* magnesium cobalt boride (MgCoB) (space group P4/nmm, No. 129): PBEsol volume of the conventional unit cell 68.56 Å³, number of formula units Z 2
* zircon-type holmium vanadate: r²SCAN unit cell volume (Z = 4) 317.6 Å³
* Nb5C2N3 (space group R-3m): SevenNet-l3i5 (machine-learned potential) cell volume (hexagonal axes, Z = 3) 336.7 Å³, volume per atom 11.22 Å³
* intermetallic Ni₄PdPt (space group P4/mmm, No. 123): r²SCAN unit cell volume (12 atoms) 146.8 Å³
* Al₄GeO₈ (space group C2/m, No. 12): r²SCAN unit cell volume 256.9 Å³, number of formula units Z 2, volume per atom 9.880 Å³
* strontium pentafluoroaluminate (space group P2₁, No. 4): r²SCAN volume of the unit cell (Z = 2) 169.5 Å³, volume per atom 12.11 Å³
* intermetallic Nb₅Ga (space group P2/m, No. 10): PBEsol cell volume (Z = 1) 102.1 Å³
* Sr₃SeO₆ (space group P2₁/c, No. 14): r²SCAN unit-cell volume 276.8 Å³, number of formula units Z 2, volume per atom 13.84 Å³
* intermetallic HfMo₄ (space group R3̄m, No. 166): r²SCAN cell volume (hexagonal axes) 247.5 Å³, number of atoms in the cell 15
* niobium aluminum boride (NbAlB₄) (space group Pmmm, No. 47): LAK cell volume V 53.85 Å³, number of formula units Z 1
* zinc-blende SiGe: SevenNet-l3i5 (machine-learned potential) unit cell volume 174.9 Å³, number of atoms in the cell 8, volume per atom 21.87 Å³
* indium tin bromide (InSnBr₃) (space group R3c, No. 161): r²SCAN+rVV10 unit-cell volume (hexagonal axes, 30 atoms) 1014 Å³
* lutetium ruthenium phosphide (LuRu₆P₄) (space group P6̄m2, No. 187): r²SCAN cell volume 151.9 Å³, number of formula units Z 1
* AgCd2TeO6 (space group P1): r²SCAN volume of the conventional unit cell (10 atoms) 130.6 Å³, volume per atom 13.06 Å³
* lithium gold chromium oxide (Li₃AuCr₂O₆) (space group C2/m, No. 12): PBE+U cell volume 237.6 Å³, number of atoms in the cell 24
* Rb₃SF (space group Pm3̄m, No. 221): r²SCAN cell volume 149.3 Å³, number of atoms in the cell 5, volume per atom 29.86 Å³